DFT results

Pt3 Zr2 (space group Cmcm, orthorhombic) | r2SCAN meta-GGA | absorptive part of the interband relative permittivity at 0.5 eV 56 | absorptive part of the interband relative permittivity at 0.75 eV 31 | absorptive part of the interband relative permittivity at 1 eV 24 | absorptive part of the interband relative permittivity at 1.25 eV 25 | absorptive part of the interband relative permittivity at 1.5 eV 16 | absorptive part of the interband relative permittivity at 2 eV 11
Ag4 Al2 Ba3 (space group C2/m, monoclinic) | r2SCAN meta-GGA | absorptive part of the interband relative permittivity at 0.5 eV 75 | absorptive part of the interband relative permittivity at 0.75 eV 47 | absorptive part of the interband relative permittivity at 1 eV 32 | absorptive part of the interband relative permittivity at 1.25 eV 25 | absorptive part of the interband relative permittivity at 1.5 eV 17 | absorptive part of the interband relative permittivity at 2 eV 11
In1 Pd1 Sr1 (space group C2/m, monoclinic) | r2SCAN meta-GGA | absorptive part of the interband relative permittivity at 0.5 eV 36 | absorptive part of the interband relative permittivity at 0.75 eV 37 | absorptive part of the interband relative permittivity at 1 eV 43 | absorptive part of the interband relative permittivity at 1.25 eV 32 | absorptive part of the interband relative permittivity at 1.5 eV 20 | absorptive part of the interband relative permittivity at 2 eV 9.1
As1 Si1 Y2 (space group Cmcm, orthorhombic) | r2SCAN meta-GGA | absorptive part of the interband relative permittivity at 0.5 eV 19 | absorptive part of the interband relative permittivity at 0.75 eV 14 | absorptive part of the interband relative permittivity at 1 eV 12 | absorptive part of the interband relative permittivity at 1.25 eV 14 | absorptive part of the interband relative permittivity at 1.5 eV 15 | absorptive part of the interband relative permittivity at 2 eV 7.8
S7 Sc2 Y3 (space group C2/m, monoclinic) | r2SCAN meta-GGA | absorptive part of the interband relative permittivity at 3 eV 0.89 | absorptive part of the interband relative permittivity at 5 eV 8.2
Pd2 Y1 (space group Cmcm, orthorhombic) | r2SCAN meta-GGA | absorptive part of the interband relative permittivity at 3 eV 12 | absorptive part of the interband relative permittivity at 5 eV 9.8
CrFeRuGe (space group F-43m) | r2SCAN meta-GGA | absorptive part of the interband relative permittivity at 0.5 eV 3.7 | absorptive part of the interband relative permittivity at 0.75 eV 21 | absorptive part of the interband relative permittivity at 1 eV 34 | absorptive part of the interband relative permittivity at 1.25 eV 35 | absorptive part of the interband relative permittivity at 1.5 eV 32 | absorptive part of the interband relative permittivity at 2 eV 34
As4 Ca2 Hf1 Nb1 (space group P2/m, monoclinic) | r2SCAN meta-GGA | absorptive part of the interband relative permittivity at 3 eV 9.2 | absorptive part of the interband relative permittivity at 5 eV 11
Pd5 Sc4 Sr1 (space group P4/mmm, tetragonal) | r2SCAN meta-GGA | absorptive part of the interband relative permittivity at 3 eV 5.2 | absorptive part of the interband relative permittivity at 5 eV 12
Mg5 Ru1 (space group C2/m, monoclinic) | r2SCAN meta-GGA | absorptive part of the interband relative permittivity at 0.5 eV 44 | absorptive part of the interband relative permittivity at 0.75 eV 41 | absorptive part of the interband relative permittivity at 1 eV 31 | absorptive part of the interband relative permittivity at 1.25 eV 28 | absorptive part of the interband relative permittivity at 1.5 eV 23 | absorptive part of the interband relative permittivity at 2 eV 20
Mo2 Ru5 W1 (space group Fmm2, orthorhombic) | r2SCAN meta-GGA | absorptive part of the interband relative permittivity at 0.5 eV 123 | absorptive part of the interband relative permittivity at 0.75 eV 81 | absorptive part of the interband relative permittivity at 1 eV 63 | absorptive part of the interband relative permittivity at 1.25 eV 56 | absorptive part of the interband relative permittivity at 1.5 eV 42 | absorptive part of the interband relative permittivity at 2 eV 40
Sn1 Ta1 Y1 (space group P4/nmm, tetragonal) | r2SCAN meta-GGA | absorptive part of the interband relative permittivity at 3 eV 14 | absorptive part of the interband relative permittivity at 5 eV 7.9
LaYGeS (space group R3m) | r²SCAN+rVV10 | absorptive part of the interband relative permittivity at 0.5 eV 19 | absorptive part of the interband relative permittivity at 0.75 eV 16 | absorptive part of the interband relative permittivity at 1 eV 15 | absorptive part of the interband relative permittivity at 1.25 eV 13 | absorptive part of the interband relative permittivity at 1.5 eV 12 | absorptive part of the interband relative permittivity at 2 eV 8.7
La1 Si5 (space group C2/m, monoclinic) | r2SCAN meta-GGA | absorptive part of the interband relative permittivity at 0.5 eV 53 | absorptive part of the interband relative permittivity at 0.75 eV 32 | absorptive part of the interband relative permittivity at 1 eV 23 | absorptive part of the interband relative permittivity at 1.25 eV 21 | absorptive part of the interband relative permittivity at 1.5 eV 18 | absorptive part of the interband relative permittivity at 2 eV 19
Ca2 Cu4 Ga3 Zn1 (space group P-4m2, tetragonal) | r2SCAN meta-GGA | absorptive part of the interband relative permittivity at 0.5 eV 60 | absorptive part of the interband relative permittivity at 0.75 eV 50 | absorptive part of the interband relative permittivity at 1 eV 31 | absorptive part of the interband relative permittivity at 1.25 eV 26 | absorptive part of the interband relative permittivity at 1.5 eV 20 | absorptive part of the interband relative permittivity at 2 eV 12
Cr1 Fe4 Pt1 (space group F-43m, cubic) | r2SCAN meta-GGA | absorptive part of the interband relative permittivity at 3 eV 19 | absorptive part of the interband relative permittivity at 5 eV 7.7
Ag1 Cu1 Zr1 (space group P-6m2, hexagonal) | r2SCAN meta-GGA | absorptive part of the interband relative permittivity at 3 eV 10 | absorptive part of the interband relative permittivity at 5 eV 5.5
Cu1 Pt4 Zn8 (space group Pmm2, orthorhombic) | r2SCAN meta-GGA | absorptive part of the interband relative permittivity at 0.5 eV 99 | absorptive part of the interband relative permittivity at 0.75 eV 55 | absorptive part of the interband relative permittivity at 1 eV 37 | absorptive part of the interband relative permittivity at 1.25 eV 30 | absorptive part of the interband relative permittivity at 1.5 eV 22 | absorptive part of the interband relative permittivity at 2 eV 14
Ga1 Ir1 Rh1 V1 (space group I-4m2, tetragonal) | r2SCAN meta-GGA | absorptive part of the interband relative permittivity at 0.5 eV 37 | absorptive part of the interband relative permittivity at 0.75 eV 23 | absorptive part of the interband relative permittivity at 1 eV 25 | absorptive part of the interband relative permittivity at 1.25 eV 25 | absorptive part of the interband relative permittivity at 1.5 eV 25 | absorptive part of the interband relative permittivity at 2 eV 31
Cu1 Ga5 Ir1 La1 (space group Imm2, orthorhombic) | r2SCAN meta-GGA | absorptive part of the interband relative permittivity at 0.5 eV 72 | absorptive part of the interband relative permittivity at 0.75 eV 54 | absorptive part of the interband relative permittivity at 1 eV 44 | absorptive part of the interband relative permittivity at 1.25 eV 32 | absorptive part of the interband relative permittivity at 1.5 eV 23 | absorptive part of the interband relative permittivity at 2 eV 23
Ba2RhAu3Sn4 (space group P-4m2) | r2SCAN meta-GGA | absorptive part of the interband relative permittivity at 0.5 eV 42 | absorptive part of the interband relative permittivity at 0.75 eV 37 | absorptive part of the interband relative permittivity at 1 eV 32 | absorptive part of the interband relative permittivity at 1.25 eV 33 | absorptive part of the interband relative permittivity at 1.5 eV 18 | absorptive part of the interband relative permittivity at 2 eV 13
Pt3 Rh3 W2 (space group Pm, monoclinic) | r2SCAN meta-GGA | absorptive part of the interband relative permittivity at 3 eV 37 | absorptive part of the interband relative permittivity at 5 eV 9.3
Ca2AgSb (space group Fm-3m) | r²SCAN+rVV10 | absorptive part of the interband relative permittivity at 3 eV 14 | absorptive part of the interband relative permittivity at 5 eV 3.9
Co3 Ga1 Mg2 (space group P6₃/mmc, hexagonal) | r2SCAN meta-GGA | absorptive part of the interband relative permittivity at 0.5 eV 94 | absorptive part of the interband relative permittivity at 0.75 eV 81 | absorptive part of the interband relative permittivity at 1 eV 52 | absorptive part of the interband relative permittivity at 1.25 eV 35 | absorptive part of the interband relative permittivity at 1.5 eV 27 | absorptive part of the interband relative permittivity at 2 eV 14
Co4 Cu1 (space group I4/m, tetragonal) | r2SCAN meta-GGA | absorptive part of the interband relative permittivity at 0.5 eV 46 | absorptive part of the interband relative permittivity at 0.75 eV 45 | absorptive part of the interband relative permittivity at 1 eV 38 | absorptive part of the interband relative permittivity at 1.25 eV 27 | absorptive part of the interband relative permittivity at 1.5 eV 20 | absorptive part of the interband relative permittivity at 2 eV 18
ordered Hf₀.₇₅Ti₀.₂₅Al₂ (space group R3m, rhombohedral) | r2SCAN meta-GGA | absorptive part of the interband relative permittivity at 3 eV 16 | absorptive part of the interband relative permittivity at 5 eV 11
Hf1 Ni1 P2 (space group P4/nmm, tetragonal) | r2SCAN meta-GGA | absorptive part of the interband relative permittivity at 0.5 eV 58 | absorptive part of the interband relative permittivity at 0.75 eV 51 | absorptive part of the interband relative permittivity at 1 eV 46 | absorptive part of the interband relative permittivity at 1.25 eV 36 | absorptive part of the interband relative permittivity at 1.5 eV 30 | absorptive part of the interband relative permittivity at 2 eV 19
As1 Ga1 Mg2 (space group Cm, monoclinic) | r2SCAN meta-GGA | absorptive part of the interband relative permittivity at 3 eV 16 | absorptive part of the interband relative permittivity at 5 eV 9.7
Ba1 In4 La1 Rh2 (space group Amm2, orthorhombic) | r2SCAN meta-GGA | absorptive part of the interband relative permittivity at 3 eV 13 | absorptive part of the interband relative permittivity at 5 eV 6.9
Sc5 Se5 Si1 (space group C2/m, monoclinic) | r2SCAN meta-GGA | absorptive part of the interband relative permittivity at 3 eV 9.1 | absorptive part of the interband relative permittivity at 5 eV 7.0
Co1 In1 Ir1 Ti1 (space group F-43m, cubic) | r2SCAN meta-GGA | absorptive part of the interband relative permittivity at 0.5 eV 37 | absorptive part of the interband relative permittivity at 0.75 eV 19 | absorptive part of the interband relative permittivity at 1 eV 11 | absorptive part of the interband relative permittivity at 1.25 eV 14 | absorptive part of the interband relative permittivity at 1.5 eV 15 | absorptive part of the interband relative permittivity at 2 eV 17
Pd1 Rh1 (space group R-3m, rhombohedral) | r2SCAN meta-GGA | absorptive part of the interband relative permittivity at 3 eV 14 | absorptive part of the interband relative permittivity at 5 eV 3.9